Calculated properties

Mg2ZnSe2S in Cc by r²SCAN+rVV10 => share of the equilibrium shape on its main form of face 33 %, sphericity of the equilibrium shape 0.905